Calculated properties

Compound  Space group  Case  Theory  Remark  Result
Ta3Ni2Si  Fd-3m  -  DFT-r2SCAN  -  optical dielectric constant (imaginary part, 633 nm) 21
ScMg₃Ag  Pnma  -  DFT-r2SCAN  -  number of 3d electrons per scandium atom in filled states 2.0; mean energy of the filled scandium 3d states measured from the Fermi level -0.93 eV; number of 4d electrons per silver atom in filled states 9.9; mean energy of the filled silver 4d states measured from the Fermi level -5.26 eV
Ba₂CuZn₆Al  R3̄m  -  DFT-r2SCAN  -  Bader partial charge averaged over Ba sites 1.18 e; Bader partial charge averaged over Cu sites -0.51 e; Bader partial charge averaged over Zn sites -0.36 e; Bader partial charge averaged over Al sites 0.27 e
lithium hexafluorotantalate  Fm3̄m  -  vdW-DF3-opt1  -  softest optical mode frequency at q = 0 (negative if unstable) -42.67 cm⁻¹
TiNi₂Cu  Pmmn  (001) slab  the study of adsorption in BEEF-vdW (on RPBE's structures)  -  BEEF-vdW ensemble spread in ΔE_ads(OH) 0.20 eV; σ_BEEF-vdW(ΔE_ads(Cl)) 0.12 eV; BEEF-vdW error estimate for the adsorption energy of Cl relative to that of OH 0.15 eV
cubic hafnium pyrovanadate  Pa3̄  Cl(O) defect, site 24d at 0.06 0.7 0.41  r2SCAN with HSE06 band edges  further charges may be stable  E(+/0) - E_VBM 3.20 eV
C18H26K2N2O4S4  P-1  holes  r2SCAN + spin-orbit coupling  The holes are so heavy that they may hop rather than move in bands, which the calculation assumes  Seebeck coefficient α for a doping density of 1e+18/cm³ at 900 K 751 μV K⁻¹; Seebeck coefficient α for a doping density of 1e+19/cm³ at 900 K 552 μV K⁻¹; Seebeck coefficient α for a doping density of 1e+20/cm³ at 900 K 353 μV K⁻¹; Seebeck coefficient α for a doping density of 1e+21/cm³ at 900 K 149 μV K⁻¹
La₃Y₅O₁₂  P1  -  DFT-r2SCAN  signs depend on the cell's orientation  piezoelectric constant e21 0.00 C m⁻²; piezoelectric constant e22 -0.03 C m⁻²; piezoelectric constant e23 0.10 C m⁻²; piezoelectric constant e24 0.02 C m⁻²; piezoelectric constant e25 0.02 C m⁻²; piezoelectric constant e26 0.06 C m⁻²